PBEsol+DMFT run on CoPd4Al5 in P4/mmm, (101) surface, 8.7 Å film finished: Sommerfeld coefficient γ = 14.27 mJ/(mol K²)